Computed values

Task: estimate the r2SCAN with spin–orbit coupling result for Fe9Mo2Sc [#166].
Answer: magnetic anisotropy constant K -0.76 MJ/m³, magnetocrystalline anisotropy (MCA) -0.084 meV per magnetic atom and magnetization due to electron spin 1.49 T

Task: estimate the r2SCAN with spin–orbit coupling result for ZnPt6Ru [#123].
Answer: magnetic anisotropy constant K -3.68 MJ/m³, magnetocrystalline anisotropy (MCA) -2.8 meV per magnetic atom and magnetization due to electron spin 0.35 T

Task: estimate the r2SCAN with spin–orbit coupling result for Sc4FeIr3 [I4/mmm].
Answer: magnetic anisotropy constant K 1.19 MJ/m³ and magnetocrystalline anisotropy (MCA) 0.98 meV per magnetic atom

Task: estimate the r2SCAN with spin–orbit coupling result for MnNaKO2 [#66].
Answer: magnetic anisotropy constant K 0.017 MJ/m³ and magnetocrystalline anisotropy (MCA) 0.0080 meV per magnetic atom

Q: What does r2SCAN with spin–orbit coupling give for Ni2Rh5Pt2 [C2/m]?
A: The magnetic anisotropy constant K is 2.01 MJ/m³, the magnetocrystalline anisotropy (MCA) is 0.22 meV per magnetic atom, the μ₀H_a is 8.8 T, the dimensionless magnetic hardness (κ) is 2.78, the upper bound on (BH)_max is 65 kJ/m³ and the magnetization due to electron spin is 0.57 T.

Task: estimate the r2SCAN with spin–orbit coupling result for AuPd2Co [#166].
Answer: magnetic anisotropy constant K 1.87 MJ/m³, magnetocrystalline anisotropy (MCA) 0.69 meV per magnetic atom, μ₀H_a 9.2 T, dimensionless magnetic hardness (κ) 2.99, upper bound on (BH)_max 52 kJ/m³ and magnetization due to electron spin 0.51 T

Q: What does r2SCAN with spin–orbit coupling give for ZnPd4Fe [#123]?
A: The magnetic anisotropy constant K is -1.48 MJ/m³ and the magnetocrystalline anisotropy (MCA) is -0.79 meV per magnetic atom.

Task: estimate the r2SCAN with spin–orbit coupling result for Fe2Pt9Cu [P4/mmm].
Answer: magnetic anisotropy constant K -1.02 MJ/m³, magnetocrystalline anisotropy (MCA) -0.56 meV per magnetic atom and magnetization due to electron spin 0.63 T

Q: What does r2SCAN with spin–orbit coupling give for RuMn3Y2Ge4 [#115]?
A: The magnetic anisotropy constant K is 0.56 MJ/m³, the magnetocrystalline anisotropy (MCA) is 0.21 meV per magnetic atom, the μ₀H_a is 6.9 T, the dimensionless magnetic hardness (κ) is 4.11, the upper bound on (BH)_max is 8 kJ/m³ and the magnetization due to electron spin is 0.20 T.

Task: estimate the r2SCAN with spin–orbit coupling result for Mn2TeSe2 [Immm].
Answer: magnetic anisotropy constant K 2.16 MJ/m³, magnetocrystalline anisotropy (MCA) 0.80 meV per magnetic atom, μ₀H_a 6.9 T, dimensionless magnetic hardness (κ) 2.09, upper bound on (BH)_max 124 kJ/m³ and magnetization due to electron spin 0.79 T

Q: What does r2SCAN with spin–orbit coupling give for Mn4AuAlC2 [P-6m2]?
A: The magnetic anisotropy constant K is -1.32 MJ/m³ and the magnetocrystalline anisotropy (MCA) is -0.19 meV per magnetic atom.

Q: What does r2SCAN with spin–orbit coupling give for MnBa3N3 [#176]?
A: The magnetic anisotropy constant K is 0.23 MJ/m³ and the magnetocrystalline anisotropy (MCA) is 0.22 meV per magnetic atom.

Task: estimate the r2SCAN with spin–orbit coupling result for Ti4TaMn5 [P4/mmm].
Answer: magnetic anisotropy constant K -0.52 MJ/m³, magnetocrystalline anisotropy (MCA) -0.15 meV per magnetic atom and magnetization due to electron spin 0.32 T

Q: What does r2SCAN with spin–orbit coupling give for RuMnCr2 [#99]?
A: The magnetic anisotropy constant K is 1.65 MJ/m³, the magnetocrystalline anisotropy (MCA) is 0.18 meV per magnetic atom, the μ₀H_a is 6.2 T, the dimensionless magnetic hardness (κ) is 2.17, the upper bound on (BH)_max is 87 kJ/m³ and the magnetization due to electron spin is 0.66 T.

Task: estimate the r2SCAN with spin–orbit coupling result for CoMnTaTi [#99].
Answer: magnetic anisotropy constant K -0.38 MJ/m³, magnetocrystalline anisotropy (MCA) -0.13 meV per magnetic atom and magnetization due to electron spin 0.21 T